First-principles data

At the r2SCAN meta-GGA level, an YIn/AlN(0001) Schottky contact shows a specific interface energy γi of 1.33 J/m².

At the r²SCAN+rVV10 with HSE06 band edges level, a NbN(10-10) (P-6m2)/Cs2PbCl6(100) (Fm-3m) Schottky contact (remark: this method failed a lab check: a barrier's change between two metals on one substrate) shows an electron Schottky barrier of 0.991 eV and a hole Schottky barrier of 1.43 eV.

At the r²SCAN+rVV10 level, GaSI [Pca21] shows a S NQCC (absolute value) of 17.2 MHz, a position of the highest-frequency peak in the sulfur NQR spectrum of 8.64 MHz, an electric field gradient Vzz at I of 71.6 ×10²¹ V/m², an EFG asymmetry parameter η at the I site of 0.03, an I NQCC (absolute value) of 1191 MHz and a position of the highest-frequency peak in the iodine NQR spectrum of 357 MHz.

At the r2SCAN meta-GGA level, Sc2TiPd4SbTe3 [P-42m] shows a bulk elastic modulus of 88 GPa.